Sc$_2$CuAl in Fm$\bar{3}$m, No. 225 / DFT-r2SCAN / conventional cell volume (Z = 4): 295.4 Å³
TaSiC$_2$ in R3m, No. 160 / DFT-r2SCAN / unit cell volume (hexagonal axes, 12 atoms): 147.4 Å³
KAuF$_4$ in I4/mcm, No. 140 / DFT (LDA) / unit-cell volume (Z = 4): 373.6 Å³
TiTa in P$\bar{6}$m2, No. 187 / PET-OMAD-S (machine-learned potential) / unit cell volume: 34.79 Å³ / number of atoms in the cell: 2 / volume per atom: 17.40 Å³
Hf2GeSiO8 in I-4 / MACE-MPA-0 (machine-learned potential) / unit cell volume (24 atoms): 246.1 Å³
Zn$_4$B$_6$O$_{12}$Te in I$\bar{4}$3m, No. 217 / DFT-r2SCAN / conventional cell volume (46 atoms): 466.0 Å³
CsKCl$_2$ in P4/mmm, No. 123 / PET-MAD-S 1.6 (machine-learned potential) / unit-cell volume: 151.7 Å³ / number of formula units Z: 1
Bi2TiWO8 in C2 / PET-MAD-S 1.6 (machine-learned potential) / volume of the unit cell (Z = 2): 308.3 Å³